1. Ca(N₃)₂ (Fddd, orthorhombic), vacancy-mediated Ca self-diffusion, ion charge: 2, path: the easiest: HSE06 on a learned potential's paths migration barrier 1.95 eV
2. InGaAs2, Cl migration by the interstitial mechanism, ordered zinc-blende, charge -1: RPA+ on HSE06's orbitals (remark: The lowest form's or the saddle's largest moves, in the smaller cell and then in HSE06, add up to over 0.8 Å, so HSE06's value is less sure; The program warned of gap_may_close; not checked against measurements) migration barrier (within the (0 0 1) plane) 0.52 eV
3. Si₂N₂O (Cmc2₁, orthorhombic), interstitial Cu diffusion, orthorhombic, neutral charge state, unpaired electrons: 1: r2SCAN migration barrier (along [0 0 1]) 0.28 eV, upper bound on the migration barrier (within the (1 0 0) plane) 2.96 eV
4. TiO₂ (I4₁/amd, tetragonal), interstitial Cu diffusion, anatase, 2+ charge state, unpaired electrons: 1: r2SCAN migration barrier (in all three dimensions) 0.91 eV
5. Sc₂O₃ (Ia3̄, cubic), interstitial Sn diffusion, bixbyite, neutral charge state: HSE06 migration barrier (in all three dimensions) 2.48 eV
6. baddeleyite-type TaON, vacancy-mediated O self-diffusion, ion charge: -2, path: the easiest: r2SCAN on a learned potential's paths migration barrier 1.08 eV
7. ZnS, interstitial Ta diffusion, zinc-blende, 4+ charge state, unpaired electrons: 1: r2SCAN (remark: In r2SCAN a form with the displaced host atom further from the guest, or the host further rearranged, lies up to 0.2 eV below the lowest compact form; this method missed its lab check) migration barrier (in all three dimensions) 1.05 eV
8. BeO (P6₃mc, hexagonal), interstitial Zn diffusion, wurtzite, neutral charge state: r2SCAN migration barrier (within the (0 0 1) plane) 1.32 eV, upper bound on the migration barrier (in all three dimensions) 2.00 eV
9. GaP (F-43m), Ca migration by the vacancy mechanism, zinc-blende, on Ga's site, paired with a vacancy of Ga, charge -4: r2SCAN (remark: The guest and the vacancy have formal charges of one sign, so they may repel, and be kept together only by the definition; The r2SCAN search in 216 sites also met a path whose top is at only about 1.9 eV) migration barrier (in all three dimensions) 2.29 eV
10. BN, interstitial Pd diffusion, zinc-blende, 2+ charge state, unpaired electrons: 2: r2SCAN (remark: If the spin changes on the way, to 0 unpaired electrons, the barrier in r2SCAN could be as low as 2.29 eV; In HSE06 the form with 0 unpaired electrons is 0.10 eV lower, and its own barrier is 2.36 eV; this method missed its lab check) migration barrier (in all three dimensions) 2.39 eV
11. SiC (F4̄3m, cubic), migration of the Ga_Si–v_Si pair, 3C, 2- charge state, unpaired electrons: 3: HSE06 (remark: The lowest form has the vacancy as far from the guest as the definition allows, so they may repel, and be kept together only by the definition; If the spin changes on the way, to 1 unpaired electrons, the barrier in r2SCAN could be as low as 3.69 eV; If the spin changes on the way, to 1 unpaired electrons, the barrier in HSE06 could be as low as 3.60 eV) migration barrier (in all three dimensions) 3.88 eV, top of the highest hop in which the guest moves 3.07 eV
12. HfZrO₄, interstitial Ar diffusion, ordered ferroelectric, neutral charge state: r2SCAN (remark: r2SCAN's barrier changed by -0.35 eV from the smaller supercell to the larger, so it may not be converged in the cell's size; this method missed its lab check) migration barrier (along [0 0 1]) 1.50 eV
13. FePtSb6 (C2/m), Sb migration by the interstitial mechanism, path: the easiest: r2SCAN+rVV10 on a learned potential's paths migration barrier 1.23 eV
14. C, interstitial H diffusion, diamond-cubic, 1- charge state: CCSD(T) embedded in RPA+ migration barrier (in all three dimensions) 2.30 eV
15. Y3Al5O12 (Ia-3d), V migration by the interstitial mechanism, garnet, charge +2, unpaired electrons: 3: r2SCAN migration barrier (in all three dimensions) 1.08 eV
16. ZnO, interstitial B diffusion, 3+ charge state: HSE06 (remark: this method missed its lab check) migration barrier (within the (0 0 1) plane) 1.22 eV
17. GaN, interstitial Mo diffusion, 3+ charge state, unpaired electrons: 3: r2SCAN (remark: If the spin changes on the way, to 1 unpaired electrons, the barrier in r2SCAN could be as low as 1.70 eV; If the spin changes on the way, to 1 unpaired electrons, the barrier in HSE06 could be as low as 1.93 eV; this method missed its lab check) migration barrier (within the (0 0 1) plane) 1.81 eV
18. CaF₂ (Fm3̄m, cubic), interstitial Br diffusion, fluorite-type, 1- charge state: HSE06 migration barrier (within the (1 1 1) plane) 0.29 eV
19. SrTiO₃, interstitial Na diffusion, tetragonal, 1+ charge state: RPA+ on r2SCAN's orbitals (remark: this method missed its lab check) migration barrier (in all three dimensions) 0.98 eV
20. GeO₂, interstitial F diffusion, α-quartz, 1+ charge state: RPA+ on HSE06's orbitals (remark: this method missed its lab check) migration barrier (along [0 0 1]) 1.28 eV
21. ZrSiO₄, interstitial Ti diffusion, zircon-type, 4+ charge state: r2SCAN (remark: In r2SCAN a form with the displaced host atom further from the guest, or the host further rearranged, lies up to 0.6 eV below the lowest compact form; this method missed its lab check) migration barrier (along [0 0 1]) 0.59 eV
22. In₂O₃ (Ia3̄, cubic), interstitial Ta diffusion, bixbyite, 5+ charge state: HSE06 (remark: In r2SCAN a form with the displaced host atom further from the guest, or the host further rearranged, lies up to 1.2 eV below the lowest compact form) migration barrier (in all three dimensions) 1.57 eV
23. InGaZnO4, Mg migration by the interstitial mechanism, ordered crystalline, charge +2: CCSD(T) embedded in RPA+ (remark: this method missed its lab check) migration barrier (along [0 1 0]) 0.84 eV
24. tetragonal CePdAl₃, vacancy-mediated Al self-diffusion, path: the easiest: r2SCAN on a learned potential's paths migration barrier 0.47 eV
25. LaAlO₃, interstitial Ni diffusion, rhombohedral, 1+ charge state, unpaired electrons: 1: RPA+ on HSE06's orbitals (remark: this method missed its lab check) migration barrier (in all three dimensions) 2.17 eV
26. ZnSe, interstitial H diffusion, 1- charge state: RPA+ on r2SCAN's orbitals (remark: this method missed its lab check) migration barrier (in all three dimensions) 1.07 eV
27. luzonite-type Ga₃AlAs₄, interstitial Al diffusion, ion charge: 3, path: the easiest: HSE06 on a learned potential's paths migration barrier 0.99 eV
28. AlN, interstitial Hf diffusion, 2+ charge state: HSE06 (remark: this method missed its lab check) migration barrier (within the (0 0 1) plane) 2.37 eV
29. SnO₂, migration of the La_Sn–v_Sn pair, rutile, 5- charge state: HSE06 (remark: The guest and the vacancy have formal charges of one sign, so they may repel, and be kept together only by the definition; this method missed its lab check) migration barrier (along [0 0 1]) 3.52 eV
30. Cu₂O, interstitial Ni diffusion, cuprite, 1+ charge state, unpaired electrons: 1: CCSD(T) embedded in RPA+ (remark: The program warned of embedding_open_shell_cut; this method missed its lab check) migration barrier (in all three dimensions) 0.35 eV
31. ZrO₂, interstitial Al diffusion, monoclinic, 3+ charge state: HSE06 (remark: this method missed its lab check) migration barrier (within the (1 0 0) plane) 2.31 eV
32. BAs (F4̄3m, cubic), interstitial Si diffusion, zinc-blende, neutral charge state: r2SCAN migration barrier (in all three dimensions) 1.89 eV